First-principles data

cubic AgCd [Pm3̄m] by SCAN -> density of states within about 0.2 eV of the Fermi level 0.242 states/eV per atom, mean Fermi velocity 15.14 10⁵ m/s